Calculated properties

| compound | space group | theory | result |
|---|---|---|---|
| AlAuLa | Imm2 | r2SCAN meta-GGA | shortest Au–Al distance 2.69 Å; shortest La–Al distance 3.17 Å; shortest La–Au distance 3.20 Å |
| O6Sr2TaZn | P21/c | r2SCAN meta-GGA | shortest Ta–O distance 1.97 Å; shortest Zn–O distance 2.04 Å; shortest Sr–O distance 2.56 Å |
| Ag2BiCs4Sb | Amm2 | r2SCAN+rVV10 | shortest Ag–Sb distance 2.69 Å; shortest Ag–Bi distance 2.77 Å; nearest-neighbour spacing d(Cs–Cs) 3.87 Å; shortest Cs–Ag distance 3.88 Å |
| ordered Mg0.5Cd0.5S | P1 | r2SCAN meta-GGA | shortest Mg–S distance 2.44 Å; shortest Cd–S distance 2.52 Å |
| Br3ClTl | P1 | r2SCAN+rVV10 | nearest-neighbour spacing d(Br–Br) 2.35 Å; shortest Tl–Cl distance 2.36 Å; shortest Tl–Br distance 2.47 Å |
| CsSb2 | C2/m | r2SCAN+rVV10 | nearest-neighbour spacing d(Sb–Sb) 2.91 Å; shortest Cs–Sb distance 3.81 Å |
| HfNZr3 | Cm | r2SCAN meta-GGA | shortest Hf–N distance 2.18 Å; shortest Zr–N distance 2.22 Å; nearest-neighbour spacing d(Hf–Hf) 3.23 Å |
| K2O8RbV2Y | P-3m1 | r2SCAN meta-GGA | shortest V–O distance 1.65 Å; shortest Y–O distance 2.24 Å; shortest K–O distance 2.59 Å; shortest Rb–O distance 3.07 Å |
| Sr3IrC4 | C2/m | r2SCAN meta-GGA | nearest-neighbour spacing d(C–C) 1.29 Å; shortest Ir–C distance 1.96 Å; shortest Sr–C distance 2.72 Å |
| Al8CuSc2 | P4/mmm | r2SCAN meta-GGA | shortest Cu–Al distance 2.48 Å; nearest-neighbour spacing d(Al–Al) 2.76 Å; shortest Sc–Al distance 2.88 Å |
| O6RuTaZn | P42nm | r2SCAN meta-GGA | shortest Ru–O distance 1.94 Å; shortest Ta–O distance 1.96 Å; shortest Zn–O distance 2.06 Å |
| PtRhTe2 | Amm2 | r2SCAN meta-GGA | shortest Pt–Te distance 2.62 Å; shortest Rh–Te distance 2.63 Å |
| IrNi5 | P4/mmm | r2SCAN meta-GGA | nearest-neighbour spacing d(Ni–Ni) 2.45 Å; nearest-neighbour spacing d(Ir–Ir) 2.56 Å |
| V3CP | Cmcm | r2SCAN meta-GGA | shortest V–C distance 1.97 Å; shortest V–P distance 2.34 Å |
| Ag2Zr3 | I4/mmm | r2SCAN meta-GGA | nearest-neighbour spacing d(Ag–Ag) 2.86 Å; shortest Zr–Ag distance 2.94 Å; nearest-neighbour spacing d(Zr–Zr) 3.12 Å |
| B4Mg | Pnma | r2SCAN meta-GGA | nearest-neighbour spacing d(B–B) 1.68 Å; shortest Mg–B distance 2.36 Å |
| Ba3O | Cmme | r2SCAN+rVV10 | shortest Ba–O distance 2.48 Å; nearest-neighbour spacing d(Ba–Ba) 3.82 Å |
| BaCu3Pd2 | P6/mmm | r2SCAN meta-GGA | shortest Pd–Cu distance 2.61 Å; shortest Ba–Pd distance 3.12 Å |
| Ta4SiC2P | P-6m2 | r2SCAN meta-GGA | shortest Ta–C distance 2.21 Å; shortest Ta–P distance 2.56 Å; shortest Ta–Si distance 2.63 Å |
| SmNi9In2 | P4/mbm | r2SCAN meta-GGA | nearest-neighbour spacing d(Ni–Ni) 2.36 Å; shortest Ni–In distance 2.61 Å; shortest Sm–Ni distance 3.01 Å |
| Sb3Y2Zr | I4/mmm | r2SCAN+rVV10 | shortest Zr–Sb distance 2.94 Å; shortest Y–Sb distance 3.03 Å |
| Au6Ge2SiSr3 | P-3m1 | r2SCAN meta-GGA | shortest Au–Si distance 2.44 Å; shortest Au–Ge distance 2.53 Å; shortest Sr–Ge distance 3.19 Å; shortest Sr–Au distance 3.31 Å |
| Bi2O6TlY | R3 | r2SCAN meta-GGA | shortest Tl–O distance 2.20 Å; shortest Y–O distance 2.21 Å; shortest Bi–O distance 2.22 Å |
| Al3Co7 | C2/m | r2SCAN meta-GGA | nearest-neighbour spacing d(Co–Co) 2.42 Å; shortest Co–Al distance 2.43 Å |
| Tl5AcTe4 | C2/m | r2SCAN+rVV10 | shortest Tl–Te distance 3.19 Å; shortest Ac–Te distance 3.29 Å; nearest-neighbour spacing d(Tl–Tl) 3.41 Å |
| PtRh2 | Pnma | r2SCAN meta-GGA | nearest-neighbour spacing d(Rh–Rh) 2.69 Å; shortest Rh–Pt distance 2.70 Å |
| CsEuHgSe3 | Cmcm | r2SCAN+rVV10 | shortest Hg–Se distance 2.60 Å; shortest Eu–Se distance 2.96 Å; shortest Cs–Se distance 3.58 Å |
| Mn8Ta3Zn | P3m1 | r2SCAN meta-GGA | nearest-neighbour spacing d(Mn–Mn) 2.39 Å; shortest Mn–Zn distance 2.81 Å; shortest Ta–Mn distance 2.84 Å; nearest-neighbour spacing d(Ta–Ta) 2.84 Å |
| ScTiZnAl | I-4m2 | r2SCAN meta-GGA | shortest Sc–Al distance 2.88 Å; shortest Sc–Zn distance 2.88 Å; shortest Ti–Zn distance 2.88 Å |